Simulation summary

According to DFT (r2SCAN), Er2Al in Pnma has an E above hull of 0.0 meV/atom, a Fermi-level density of states of 0.71 per eV per atom, a Sommerfeld constant without mass enhancement of 4.98 mJ/(mol K²) and a theoretical density of 7.90 g/cc. In the lab, Er2Al (Pnma) shows a density of 8.062 g/cm³ (X-ray density).
According to r2SCAN+rVV10, PdPtBi<sub>6</sub> in C2/m, monoclinic has an E above hull of 45 meV/atom, an atomization energy per atom of 3.37 eV/atom, a Fermi-level density of states of 0.51 per eV per atom, a Sommerfeld constant without mass enhancement of 9.60 mJ/(mol K²), a theoretical density of 10.84 g/cc and a formation energy E<sub>f</sub> calculated with spin–orbit coupling (SOC) of -0.089 eV/atom.
According to DFT (r2SCAN), ThCd<sub>2</sub>Sn in P4/mmm, tetragonal has an E above hull of 22 meV/atom, an atomization energy per atom of 3.17 eV/atom, a Fermi-level density of states of 0.51 per eV per atom, a Sommerfeld constant without mass enhancement of 4.84 mJ/(mol K²), a theoretical density of 9.22 g/cc and a formation energy E<sub>f</sub> calculated with spin–orbit coupling (SOC) of -0.331 eV/atom.
According to PBEsol+DMFT, CoSbTe in P2<sub>1</sub>/c, monoclinic has a Sommerfeld coefficient γ of 2.538 mJ/(mol K²).
According to DFT (r2SCAN), Sc3IrGe2 in Pnma has an E above hull of 67 meV/atom, an atomization energy per atom of 5.41 eV/atom, a Fermi-level density of states of 0.37 per eV per atom, a Sommerfeld constant without mass enhancement of 5.16 mJ/(mol K²), a theoretical density of 6.75 g/cc and a formation energy E<sub>f</sub> calculated with spin–orbit coupling (SOC) of -0.916 eV/atom.
At the r2SCAN, harmonic level, cadmium thiogallate (CdGa<sub>2</sub>S<sub>4</sub>) (element: Cd) shows an upper-to-lower edge frequency ratio of the lowest phonon band gap (r2SCAN, 1 if no gap) of 1.2, a zero-point vibrational energy (ZPVE) from the r2SCAN meta-GGA of 40.1 meV/atom, a S<sub>vib</sub>(298 K, r2SCAN) of 211.4 J/(mol K), a mean vibration frequency of cadmium atoms with the r²SCAN meta-GGA of 99 cm^-1, a ⟨F⟩_Cd (r²SCAN) of 95 N/m and a single-axis r.m.s. atomic displacement √⟨u²⟩ of Cd at T = 0 K (r2SCAN meta-GGA) of 0.0454 angstrom. As measured, it has a standard entropy of 226.1 J/(mol K) (298 K, heat capacity integration).
At the PBEsol+DMFT level, δ′-Ti<sub>2</sub>N shows a Sommerfeld coefficient γ of 3.660 mJ/(mol K²).
At the DFT (r2SCAN) level, Pd2Cu3 in P4/mmm shows an E above hull of 8 meV/atom, an atomization energy per atom of 4.09 eV/atom, a Fermi-level density of states of 0.28 per eV per atom, a Sommerfeld constant without mass enhancement of 3.30 mJ/(mol K²) and a theoretical density of 10.41 g/cc.